DFT results

Calculations on LaPb2NaBr8 (P2/m) with r2SCAN+rVV10 shifted to the HSE06 gap yield an energy at which direct absorption first reaches 1 per micrometre of 4.15 eV, a calculated blueshift of the absorption onset from the bandgap of 0.13 eV, an energy at which direct absorption first reaches 10 per micrometre of 4.38 eV, an optical absorption coefficient for vertical transitions at a wavelength of 589 nm of 0.00 per μm and a theoretical maximum power conversion efficiency of a 0.5 μm thick solar cell from direct absorption of 0.0 %. With r2SCAN shifted to the HSE06 gap, we obtain for MgS (P4_2/mnm) an energy at which direct absorption first reaches 1 per micrometre of 4.59 eV, a calculated blueshift of the absorption onset from the bandgap of 0.10 eV, an energy at which direct absorption first reaches 10 per micrometre of 5.67 eV, an optical absorption coefficient for vertical transitions at a wavelength of 589 nm of 0.00 per μm and a theoretical maximum power conversion efficiency of a 0.5 μm thick solar cell from direct absorption of 0.0 %. With r2SCAN shifted to the HSE06 gap, we obtain for Ho4GaSbS9 (Aea2) (remark: 4f levels left out) an energy at which direct absorption first reaches 1 per micrometre of 3.20 eV, a calculated blueshift of the absorption onset from the bandgap of 0.06 eV, an energy at which direct absorption first reaches 10 per micrometre of 3.39 eV, an optical absorption coefficient for vertical transitions at a wavelength of 589 nm of 0.00 per μm and a theoretical maximum power conversion efficiency of a 0.5 μm thick solar cell from direct absorption of 2.7 %. Calculations on HP2-SiS2 (P2_1/c) with r2SCAN shifted to the HSE06 gap yield an energy at which direct absorption first reaches 1 per micrometre of 4.10 eV, a calculated blueshift of the absorption onset from the bandgap of 0.24 eV, an energy at which direct absorption first reaches 10 per micrometre of 4.73 eV, an optical absorption coefficient for vertical transitions at a wavelength of 589 nm of 0.00 per μm and a theoretical maximum power conversion efficiency of a 0.5 μm thick solar cell from direct absorption of 0.0 %. With r2SCAN+rVV10 shifted to the HSE06 gap, we obtain for FrRb4I5 (R-3m) an energy at which direct absorption first reaches 1 per micrometre of 4.81 eV, a calculated blueshift of the absorption onset from the bandgap of 0.02 eV, an energy at which direct absorption first reaches 10 per micrometre of 5.58 eV, an optical absorption coefficient for vertical transitions at a wavelength of 589 nm of 0.00 per μm and a theoretical maximum power conversion efficiency of a 0.5 μm thick solar cell from direct absorption of 0.0 %. With r2SCAN shifted to the HSE06 gap + SOC, we obtain for MgPb3Cl8 (R-3m) an energy at which direct absorption first reaches 1 per micrometre of 3.85 eV, a calculated blueshift of the absorption onset from the bandgap of 0.15 eV, an energy at which direct absorption first reaches 10 per micrometre of 4.18 eV, an optical absorption coefficient for vertical transitions at a wavelength of 589 nm of 0.00 per μm and a theoretical maximum power conversion efficiency of a 0.5 μm thick solar cell from direct absorption of 0.1 %. With r2SCAN+U+rVV10 shifted to the HSE06 gap, we obtain for CoSiF6·6H2O (P-1) an energy at which direct absorption first reaches 1 per micrometre of 6.90 eV, a calculated blueshift of the absorption onset from the bandgap of 1.79 eV, an energy at which direct absorption first reaches 10 per micrometre of 8.26 eV, an optical absorption coefficient for vertical transitions at a wavelength of 589 nm of 0.00 per μm and a theoretical maximum power conversion efficiency of a 0.5 μm thick solar cell from direct absorption of 0.0 %. With r2SCAN+rVV10 shifted to the HSE06 gap, we obtain for TlNa2KCl6 (R3) an energy at which direct absorption first reaches 1 per micrometre of 3.79 eV, a calculated blueshift of the absorption onset from the bandgap of 0.03 eV, an energy at which direct absorption first reaches 10 per micrometre of 3.96 eV, an optical absorption coefficient for vertical transitions at a wavelength of 589 nm of 0.00 per μm and a theoretical maximum power conversion efficiency of a 0.5 μm thick solar cell from direct absorption of 0.3 %. With r2SCAN shifted to the HSE06 gap, we obtain for ZnHo2BaO5 (Pnma) (remark: 4f levels left out) an energy at which direct absorption first reaches 1 per micrometre of 5.35 eV, a calculated blueshift of the absorption onset from the bandgap of 0.67 eV, an energy at which direct absorption first reaches 10 per micrometre of 5.98 eV, an optical absorption coefficient for vertical transitions at a wavelength of 589 nm of 0.00 per μm and a theoretical maximum power conversion efficiency of a 0.5 μm thick solar cell from direct absorption of 0.0 %. Calculations on Cs2V2O9P2 (P-1) with r2SCAN+U shifted to the HSE06 gap yield an energy at which direct absorption first reaches 1 per micrometre of 3.91 eV, a calculated blueshift of the absorption onset from the bandgap of 0.09 eV, an optical absorption coefficient for vertical transitions at a wavelength of 589 nm of 0.00 per μm and a theoretical maximum power conversion efficiency of a 0.5 μm thick solar cell from direct absorption of 0.1 %. With r2SCAN+rVV10 shifted to the HSE06 gap, we obtain for C14H19BF2O3 (P-1) an energy at which direct absorption first reaches 1 per micrometre of 4.48 eV, a calculated blueshift of the absorption onset from the bandgap of 0.00 eV, an energy at which direct absorption first reaches 10 per micrometre of 4.50 eV, an optical absorption coefficient for vertical transitions at a wavelength of 589 nm of 0.00 per μm and a theoretical maximum power conversion efficiency of a 0.5 μm thick solar cell from direct absorption of 0.0 %. With r2SCAN+U shifted to the HSE06 gap, we obtain for TiNa2RbF6 (Pnnm) an energy at which direct absorption first reaches 1 per micrometre of 7.98 eV, a calculated blueshift of the absorption onset from the bandgap of 4.75 eV, an energy at which direct absorption first reaches 10 per micrometre of 8.09 eV, an optical absorption coefficient for vertical transitions at a wavelength of 589 nm of 0.00 per μm and a theoretical maximum power conversion efficiency of a 0.5 μm thick solar cell from direct absorption of 0.1 %. With r2SCAN shifted to the HSE06 gap, we obtain for ZrCs3OF5 (I4mm) an energy at which direct absorption first reaches 1 per micrometre of 6.67 eV, a calculated blueshift of the absorption onset from the bandgap of 0.66 eV, an energy at which direct absorption first reaches 10 per micrometre of 7.44 eV, an optical absorption coefficient for vertical transitions at a wavelength of 589 nm of 0.00 per μm and a theoretical maximum power conversion efficiency of a 0.5 μm thick solar cell from direct absorption of 0.0 %. Calculations on CH2HgN5 (P2_1/c) with r2SCAN+rVV10 shifted to the HSE06 gap yield an energy at which direct absorption first reaches 1 per micrometre of 4.63 eV, a calculated blueshift of the absorption onset from the bandgap of 0.17 eV, an energy at which direct absorption first reaches 10 per micrometre of 4.81 eV, an optical absorption coefficient for vertical transitions at a wavelength of 589 nm of 0.00 per μm and a theoretical maximum power conversion efficiency of a 0.5 μm thick solar cell from direct absorption of 0.0 %. Calculations on CsNaMnBr4 (P21/m) with r2SCAN+U+rVV10 shifted to the HSE06 gap yield an energy at which direct absorption first reaches 1 per micrometre of 4.93 eV, a calculated blueshift of the absorption onset from the bandgap of 0.19 eV, an energy at which direct absorption first reaches 10 per micrometre of 5.56 eV, an optical absorption coefficient for vertical transitions at a wavelength of 589 nm of 0.00 per μm and a theoretical maximum power conversion efficiency of a 0.5 μm thick solar cell from direct absorption of 0.0 %. Calculations on ScH6P3O12 (R3c) with r2SCAN shifted to the HSE06 gap yield an energy at which direct absorption first reaches 1 per micrometre of 7.46 eV, a calculated blueshift of the absorption onset from the bandgap of 0.11 eV, an energy at which direct absorption first reaches 10 per micrometre of 7.54 eV, an optical absorption coefficient for vertical transitions at a wavelength of 589 nm of 0.00 per μm and a theoretical maximum power conversion efficiency of a 0.5 μm thick solar cell from direct absorption of 0.0 %. Calculations on ScCd2RbBr8 (C2/m) with r2SCAN+rVV10 shifted to the HSE06 gap yield an energy at which direct absorption first reaches 1 per micrometre of 3.91 eV, a calculated blueshift of the absorption onset from the bandgap of 0.33 eV, an energy at which direct absorption first reaches 10 per micrometre of 4.42 eV, an optical absorption coefficient for vertical transitions at a wavelength of 589 nm of 0.00 per μm and a theoretical maximum power conversion efficiency of a 0.5 μm thick solar cell from direct absorption of 0.2 %. Calculations on SnPdF6 (P-31c) with r2SCAN shifted to the HSE06 gap yield an energy at which direct absorption first reaches 1 per micrometre of 4.26 eV, a calculated blueshift of the absorption onset from the bandgap of 0.08 eV, an energy at which direct absorption first reaches 10 per micrometre of 4.35 eV, an optical absorption coefficient for vertical transitions at a wavelength of 589 nm of 0.00 per μm and a theoretical maximum power conversion efficiency of a 0.5 μm thick solar cell from direct absorption of 0.0 %. Calculations on CrAlMgO4 spinel (Imma) with r2SCAN+U shifted to the HSE06 gap yield an energy at which direct absorption first reaches 1 per micrometre of 5.60 eV, a calculated blueshift of the absorption onset from the bandgap of 0.41 eV, an energy at which direct absorption first reaches 10 per micrometre of 5.79 eV, an optical absorption coefficient for vertical transitions at a wavelength of 589 nm of 0.00 per μm and a theoretical maximum power conversion efficiency of a 0.5 μm thick solar cell from direct absorption of 0.0 %. With r2SCAN+rVV10 shifted to the HSE06 gap, we obtain for C13H16O5 (C2) an energy at which direct absorption first reaches 1 per micrometre of 5.36 eV, a calculated blueshift of the absorption onset from the bandgap of 0.15 eV, an energy at which direct absorption first reaches 10 per micrometre of 5.67 eV, an optical absorption coefficient for vertical transitions at a wavelength of 589 nm of 0.00 per μm and a theoretical maximum power conversion efficiency of a 0.5 μm thick solar cell from direct absorption of 0.0 %. With r2SCAN shifted to the HSE06 gap, we obtain for Al2Mg2BaN4 (Cm) an energy at which direct absorption first reaches 1 per micrometre of 3.76 eV, a calculated blueshift of the absorption onset from the bandgap of 0.42 eV, an energy at which direct absorption first reaches 10 per micrometre of 4.71 eV, an optical absorption coefficient for vertical transitions at a wavelength of 589 nm of 0.00 per μm and a theoretical maximum power conversion efficiency of a 0.5 μm thick solar cell from direct absorption of 0.6 %. Calculations on CsIClF (R3m) with r2SCAN+rVV10 shifted to the HSE06 gap yield an energy at which direct absorption first reaches 1 per micrometre of 3.97 eV, a calculated blueshift of the absorption onset from the bandgap of 0.25 eV, an energy at which direct absorption first reaches 10 per micrometre of 5.92 eV, an optical absorption coefficient for vertical transitions at a wavelength of 589 nm of 0.00 per μm and a theoretical maximum power conversion efficiency of a 0.5 μm thick solar cell from direct absorption of 0.0 %. With r2SCAN shifted to the HSE06 gap + SOC, we obtain for PbSeO3 (P2_1/c) an energy at which direct absorption first reaches 1 per micrometre of 4.34 eV, a calculated blueshift of the absorption onset from the bandgap of 0.15 eV, an energy at which direct absorption first reaches 10 per micrometre of 4.54 eV, an optical absorption coefficient for vertical transitions at a wavelength of 589 nm of 0.00 per μm and a theoretical maximum power conversion efficiency of a 0.5 μm thick solar cell from direct absorption of 0.0 %. With r2SCAN+rVV10 shifted to the HSE06 gap, we obtain for Rb3Dy2TmS6 (C2/m) (remark: 4f levels left out) an energy at which direct absorption first reaches 1 per micrometre of 3.91 eV, a calculated blueshift of the absorption onset from the bandgap of 0.70 eV, an energy at which direct absorption first reaches 10 per micrometre of 3.97 eV, an optical absorption coefficient for vertical transitions at a wavelength of 589 nm of 0.00 per μm and a theoretical maximum power conversion efficiency of a 0.5 μm thick solar cell from direct absorption of 0.1 %.